First-principles data

tetragonal Zn2Sc3 (space group P4/mmm)
functional: r2SCAN meta-GGA
electronic density of states at the Fermi level N(EF): 0.80 per eV per atom

tetragonal Al5PdFe4 (space group P4/mmm)
functional: r2SCAN meta-GGA
electronic density of states at the Fermi level N(EF): 0.46 per eV per atom

Y2Ni3PtGe4 (space group P-4m2)
functional: r2SCAN meta-GGA
electronic density of states at the Fermi level N(EF): 0.42 per eV per atom

orthorhombic tungsten diboride (space group Pmmn)
functional: r2SCAN meta-GGA
electronic density of states at the Fermi level N(EF): 0.14 per eV per atom

rhombohedral Zn3Rh4V (space group R-3m)
functional: r2SCAN meta-GGA
electronic density of states at the Fermi level N(EF): 0.40 per eV per atom

monoclinic WNbSeS3 (space group Pm)
functional: r2SCAN+rVV10
electronic density of states at the Fermi level N(EF): 0.38 per eV per atom

rhombohedral Rh9LaCa2 (space group R-3m)
functional: r2SCAN meta-GGA
electronic density of states at the Fermi level N(EF): 0.94 per eV per atom

orthorhombic HgSb2 (space group Cmcm)
functional: r2SCAN+rVV10
electronic density of states at the Fermi level N(EF): 0.36 per eV per atom